B1 Be1 Cu5 F16 Li1 (P1, triclinic); r²SCAN+rVV10 (remark: the magnetic order is undecided); M_tot 1.00 μB per formula unit
Co1 Pt8 (I4/mmm, tetragonal); r²SCAN; total magnetic moment 4.32 μB/formula unit
Gd2Ru5Ga9 (I4/mmm); r²SCAN; net magnetic moment 0.00 μB per formula unit
ScRuP (P-62m); r²SCAN; net magnetic moment 0.00 μB per formula unit
calcium magnesium nitride (P-3m1, trigonal); r²SCAN+rVV10; net moment per formula unit 0.00 μB
Sr4Ti3GeO12 (P4/mmm); r²SCAN; total magnetic moment per formula unit 0.00 μB
Al1 Fe2 Ga1 (P4/mmm, tetragonal); GGA-PBE (remark: other calculations of this phase find no net moment); total spin moment 1.41 μB per formula unit
SrYNi2O5 (P4/mmm); r²SCAN (remark: another spin order may be lower); net moment per formula unit 2.98 μB
Hg5 O10 Re2 (P2_1/c, monoclinic); r²SCAN+rVV10; net magnetic moment 0.00 μB per formula unit
LiHoO2 (P21/c); r²SCAN (remark: 4f moments left out); magnetic moment 0.00 μB per formula unit
Ca1 La1 Ni10 (Immm, orthorhombic); r²SCAN; total spin moment per formula unit 4.25 μB
MgNi2VW2O12 (P2/c); r²SCAN; magnetic moment 0.00 μB per formula unit
Cs4 Hf1 O4 (P2_1/c, monoclinic); r²SCAN; magnetic moment 0.00 μB/formula unit
F12 Mn1 Ta2 (P-1, triclinic); r²SCAN+U+rVV10; magnetic moment 5.00 μB per formula unit
La1 Ru1 Si3 (I4mm, tetragonal); LDA; net magnetic moment 0.00 μB/formula unit
K1 Mo1 Pb6 S24 (Pm, monoclinic); r²SCAN+rVV10; magnetic moment 1.23 μB/formula unit
As1 Cd2 O6 V1 (Cmc2_1, orthorhombic); PBE+U; net moment 0.00 μB/formula unit
Br4 Cd1 Sn1 (C2/m, monoclinic); r²SCAN+rVV10; magnetic moment per formula unit 0.00 μB
KTlSbF5 (Cmcm); r²SCAN; net moment per formula unit 0.00 μB
HoRh (Pm-3m); LAK (remark: 4f moments left out); total spin moment 0.00 μB/formula unit
Ag1 Ni7 (Fm-3m, cubic); HSE (remark: another spin order may be lower); net moment 7.31 μB/formula unit
La1 Si2 Th1 (Amm2, orthorhombic); r²SCAN; magnetic moment per formula unit 0.25 μB
europium digermanide (Cmmm, orthorhombic); r²SCAN; total magnetic moment 0.00 μB per formula unit
Gd3KNa2S6 (C2/m); HSE (remark: another spin order may be lower); magnetic moment 21.0 μB per formula unit
Co1 Ni2 Zn1 (P4mm, tetragonal); r²SCAN (remark: another spin order may be lower); total magnetic moment per formula unit 2.71 μB
Co5 Ir1 Ni1 (Cmcm, orthorhombic); HSE (remark: another spin order may be lower); magnetic moment per formula unit 11.22 μB
Nb2CS MAX phase; r²SCAN; total spin moment per formula unit 0.00 μB
Co6 Ni1 Ti1 (Fm-3m, cubic); PBEsol+SOC; total spin moment per formula unit 8.29 μB
Zr2SnO6 (P-31m); r²SCAN; magnetic moment 0.00 μB/formula unit
TiPtAl2 (Fm-3m); r²SCAN (remark: another spin order may be lower); M_tot 2.24 μB per formula unit
Na1 O1 Tl1 (P3m1, trigonal); r²SCAN; total spin moment 0.00 μB per formula unit
epsilon-Cu15Si4; r²SCAN; magnetic moment 0.00 μB per formula unit